Simulation summary

Q: What does r2SCAN+rVV10 give for orthorhombic BaMgP$_2$Sr (space group Cmc2$_1$)?
A: The max. principal κ$_L$ (300 K, BTE, r2SCAN) is 3.92 W m⁻¹ K⁻¹.

Experiment gives unstrained FNa (Fm-3m) a band gap of 11.5 eV.
Q: What does r2SCAN+D3(BJ) give for rock-salt FNa (-1.5% isotropic strain within the (111) plane)?
A: The calculated bandgap is 7.41 eV.

Task: estimate the r2SCAN+rVV10 result for monoclinic Cl$_2$S$_2$Sn$_3$ (space group C2/m).
Answer: volume per atom 26.8 Å^3/atom

Task: estimate the r2SCAN result for monoclinic Cs$_2$F$_6$HgOs (space group C2/m).
Answer: volume per atom 23.0 Å^3/atom

Q: What does r2SCAN+rVV10 give for triclinic C$_{28}$H$_{34}$N$_4$O$_4$ (space group P-1)?
A: The 2p-projected electron count per C site in the occupied bands is 2.8, the occupied C 2p band center relative to the valence band maximum is -4.87 eV, the 1s-projected electron count per H site in the occupied bands is 0.7, the occupied H 1s band center relative to the valence band maximum is -5.08 eV, the 2p-projected electron count per O site in the occupied bands is 4.1 and the occupied O 2p band center relative to the valence band maximum is -5.53 eV.

Q: What does WC give for the (100) surface of VWMoGe6 (space group Fmm2) (4.6 Å film) (remark: doubtful: it includes the strain energy of another functional's geometry)?
A: The surface energy is 1.68 J/m2.

Task: estimate the r2SCAN result for Ca3Mg2Pd3 (space group P63/mcm).
Answer: main component V$_{zz}$ of the EFG tensor at Ca -1.07 ×10²¹ V/m², asymmetry parameter of the electric field gradient at Ca 0.42, magnitude of e²qQ/h at the Ca site 1.05 MHz, highest pure quadrupole resonance frequency of calcium 0.222 MHz, main component V$_{zz}$ of the EFG tensor at Mg -0.09 ×10²¹ V/m² and asymmetry parameter of the electric field gradient at Mg 0.00

Q: What does r2SCAN+rVV10 give for a 2D slab of gamma-Cl$_2$Pd (2 monolayers)?
A: The energy of cleavage is 0.30 J/m2.

Task: estimate the r2SCAN result for Ag3Zn7Al2 (space group P2/m).
Answer: resistivity × MFP, worst axis 17.4 ×10⁻¹⁶ Ω m²

Q: What does r2SCAN give for tetragonal Co$_4$LiSb$_4$V$_3$ (space group I-42m)?
A: The average Bader volume of Li is 3.2 Å^3, the average Bader volume of V is 11.1 Å^3, the average Bader volume of Co is 14.9 Å^3 and the average Bader volume of Sb is 23.7 Å^3.

Q: What does HSE12s+SOC give for Ti3CuAl2 (space group P3m1)?
A: The near-Fermi-level density of states (DOS, window half-width ≈ 0.2 eV) is 0.839 states/eV per atom.

Q: What does r2SCAN+U give for triclinic AlCa$_3$Fe$_3$NaO$_{24}$Si$_8$ (space group P1) (remark: the magnetic order is undecided)?
A: The largest site-resolved magnetic moment is 3.49 Bohr magnetons, the saturation magnetization is 0.11 T and the energetic preference for ferromagnetism over the lowest-lying alternative ordering is -1 meV per magnetic atom.

Q: What does PET-OMat-S (machine-learned potential) give for monoclinic Cs$_2$GaSe$_6$Tl (space group Cm) (remark: without LO-TO splitting)?
A: The top zone-centre optical mode is 186 cm⁻¹.

Task: estimate the rVV10 result for a 2D slab of monoclinic Se$_2$Te (space group C2/m) (2 monolayers).
Answer: energy of cleavage 0.50 J/m2

Q: What does r2SCAN give for KLi2As (space group Pmmn) (at 300 K)?
A: The 50% quantile of the κ$_L$-weighted phonon frequency distribution is 54 cm⁻¹ and the 90% quantile of the κ$_L$-weighted phonon frequency distribution is 127 cm⁻¹.

Task: estimate the HSE06 + spin-orbit coupling result for orthorhombic GeHgSe (space group Pmn2$_1$).
Answer: relaxation-time-normalized electrical conductivity of the undoped crystal parallel to the c axis at 300 K 0.00058 ×10¹⁸ per Ω m s, relaxation-time-normalized electrical conductivity of the undoped crystal parallel to the c axis at 600 K 0.11 ×10¹⁸ per Ω m s and relaxation-time-normalized electrical conductivity of the undoped crystal parallel to the c axis at 900 K 0.83 ×10¹⁸ per Ω m s